Computed values

r2SCAN meta-GGA predicts that Rh<sub>3</sub>Ge<sub>2</sub> in P-3m1 has a unit-cell volume (Z = 1) of 75.00 Å³. PET-OMat-S (machine-learned potential) predicts that KAgPtF<sub>6</sub> in P312 has a conventional cell volume (Z = 1) of 168.4 Å³. DFT (PBEsol) gives LaTi<sub>2</sub>TaO<sub>8</sub> in I-4m2 a conventional cell volume of 311.7 Å³, a number of formula units Z of 2 and a volume per atom of 12.99 Å³. DFT (PBE) predicts that CuSnO<sub>3</sub> in R-3 (remark: not the ground state) has a unit-cell volume (hexagonal axes, Z = 6) of 352.2 Å³ and a volume per atom of 11.74 Å³. DFT (PBEsol) gives CSi<sub>7</sub> in R3m a unit cell volume (hexagonal axes, Z = 3) of 421.1 Å³. r2SCAN+rVV10 gives PtTeSe<sub>3</sub>S in P1 a unit cell volume of 287.9 Å³ and a number of formula units Z of 2. r2SCAN meta-GGA predicts that In3GaN4 in I-42m has a cell volume of 230.9 Å³ and a number of formula units Z of 2. r2SCAN-L gives Zr<sub>3</sub>Sn in Pm-3m a unit-cell volume (Z = 1) of 89.30 Å³. r2SCAN meta-GGA gives Ni(SH)2 in R-3 a unit cell volume (hexagonal axes, Z = 9) of 686.7 Å³. r2SCAN meta-GGA gives monoclinic TaMgLaBaN4 in No. 14 a cell volume of 523.8 Å³ and a number of atoms in the cell of 32. DFT (PBEsol) gives TaRuO<sub>4</sub> in Pmmm a unit cell volume of 133.3 Å³ and a number of atoms in the cell of 12. vdW-DF gives LaCoO3 in R-3c a unit cell volume (hexagonal axes, 30 atoms) of 354.6 Å³ and a volume per atom of 11.82 Å³. r2SCAN meta-GGA predicts that Rh4Ni in R-3m has a conventional cell volume (hexagonal axes, 15 atoms) of 198.3 Å³. r2SCAN meta-GGA gives Ta<sub>6</sub>Mo in I4/mmm a unit cell volume (14 atoms) of 247.9 Å³. r2SCAN0 predicts that Eu<sub>2</sub>W<sub>3</sub>O<sub>12</sub> in C2/c has a volume of the conventional unit cell of 939.1 Å³ and a number of formula units Z of 4. DFT (PBEsol) gives Mo<sub>2</sub>Ru<sub>2</sub>CoIrSi<sub>6</sub> in Fmm2 a volume of the unit cell (48 atoms) of 719.5 Å³ and a volume per atom of 14.99 Å³. DFT (PBEsol) gives BaC2 in C2/m a volume of the unit cell (12 atoms) of 270.1 Å³. r2SCAN+U predicts that RbCuO in Cmcm has a unit cell volume (Z = 4) of 280.8 Å³. r2SCAN meta-GGA predicts that Mg<sub>4</sub>AlSbTe<sub>4</sub> in P3m1 has a unit cell volume (Z = 1) of 328.4 Å³. MACE-MPA-0 (machine-learned potential) predicts that LaNiBN in P4/nmm has a cell volume V of 105.5 Å³ and a number of atoms in the cell of 8. DFT (PBE) predicts that BaSrOS in R3m has a conventional cell volume (hexagonal axes) of 298.5 Å³ and a number of atoms in the cell of 12. HSE06 hybrid DFT predicts that Sr<sub>2</sub>AsI in R-3m has a volume of the unit cell (hexagonal axes) of 435.7 Å³ and a number of atoms in the cell of 12. r2SCAN meta-GGA predicts that TiNb<sub>3</sub>C<sub>4</sub> in R-3m has a unit-cell volume (hexagonal axes, 24 atoms) of 263.8 Å³ and a volume per atom of 10.99 Å³. DFT (PBEsol) gives Zr2CN in P4/mmm a unit cell volume of 49.10 Å³ and a number of atoms in the cell of 4. r2SCAN meta-GGA predicts that ordered Hf<sub>0.5</sub>Zr<sub>0.5</sub>Nb<sub>2</sub>CN<sub>2</sub> in C2/m has a unit-cell volume of 272.6 Å³ and a number of atoms in the cell of 24. HSE06 hybrid DFT predicts that InBNP in R3m has a unit cell volume (hexagonal axes, 12 atoms) of 165.4 Å³. r2SCAN meta-GGA gives TiRuAs in P-62m a unit-cell volume of 134.5 Å³, a number of formula units Z of 3 and a volume per atom of 14.95 Å³. DFT (PBE) predicts that SrZn<sub>3</sub>O<sub>4</sub> in R-3m has a conventional cell volume (hexagonal axes, 24 atoms) of 278.7 Å³. r2SCAN meta-GGA gives FeRh<sub>4</sub> in I4/m (remark: not the ground state) a conventional cell volume of 135.5 Å³, a number of atoms in the cell of 10 and a volume per atom of 13.55 Å³. PBE+D3(BJ) gives MgCdZnS<sub>3</sub> in Cmc2<sub>1</sub> a conventional cell volume (24 atoms) of 543.1 Å³ and a volume per atom of 22.63 Å³. MACE-MPA-0 (machine-learned potential) predicts that Sn<sub>3</sub>Sc<sub>2</sub>Se<sub>3</sub>Te<sub>3</sub> in C2/m has a volume of the conventional unit cell (22 atoms) of 631.1 Å³. DFT (PBEsol) gives Cs<sub>2</sub>AgAs in Cmcm a unit cell volume of 563.1 Å³ and a number of atoms in the cell of 16.